Simulation summary

r²SCAN gives PrPtSi in #109 a σ_abs/V for a small spherical nanoparticle in water at λ = 400–700 nm of 24 μm²/μm³ and a σ_abs/V for a small spherical nanoparticle in water at λ = 700–1350 nm of 6.3 μm²/μm³.
r2SCAN+rVV10 with HSE06 band edges predicts that ferroelectric orthorhombic ZrO2 (110) grown on cubic Y2O3 (110) has a valence band offset of ZrO2 with respect to Y2O3 of 0.37 eV and a conduction band offset of ZrO2 with respect to Y2O3 of 0.19 eV.
r2SCAN with spin–orbit coupling gives free carriers (electrons) in In2GeTe4 in #121 (remark: The undoped crystal's own electrons and holes change the coefficient by 10 μV/K or more up to 10¹⁹ per cm³ at 300 K, up to 10²⁰ at 600 K and up to 10²⁰ at 900 K, and the second set's often at heavier doping and lower temperature too. Those values hang on the gap, and on giving electrons and holes the same relaxation time. r2SCAN usually makes a gap too narrow. HSE06 gives these bands a gap of 0.29 eV) a thermoelectric power at 900 K and a carrier density of 1e+18 cm⁻³ of -38 μV K⁻¹, a thermoelectric power at 900 K and a carrier density of 1e+19 cm⁻³ of -48 μV K⁻¹, a thermoelectric power at 900 K and a carrier density of 1e+20 cm⁻³ of -110 μV K⁻¹ and a thermoelectric power at 900 K and a carrier density of 1e+21 cm⁻³ of -64 μV K⁻¹.
r²SCAN gives WC-type niobium nitride (+4.5% shear strain between [11-20] and [1-100]) a mean nearest-neighbor separation of 2.211 Å, a d_min(N–first shell) of 2.211 Å and a largest N–ligand distance in the first coordination shell of 2.252 Å.
r2SCAN+rVV10 gives the trigonal Ge2As2Te5 (0001)/tetragonal LaOCl (001) interface an interface separation energy of 0.218 J m⁻², a minimum atom–atom distance between film and substrate of 3.55 Å and an interface dipole potential of 0.0166 eV.
r2SCAN+rVV10 predicts that amorphous Sn63Zn37 oxide (remark: a learned potential made the glass) has a ρ of 6.30 g/cm3.
r2SCAN+U predicts that cesium hexachlorouranate(IV) (Cs2UCl6) in #164 has a formation energy relative to the convex hull of 0.0 meV per atom and a mass density of 3.95 g/cm3. Experiment gives it a density of 4.01 g/cm³.
PBEsol gives Hf2N2S in P-3m1 a lowest zone-centre optic mode frequency (negative when imaginary) of 120.4 cm^-1, a lattice thermal conductivity at 300 K, averaged over x, y and z of 13.80 W/mK, a κ_lat ⊥ c at 300 K of 16.49 W/mK, a lattice thermal conductivity κL along c at 300 K of 8.414 W/mK and a Tr(κL)/3 at 300 K with zero isotopic mass variance of 14.01 W/mK.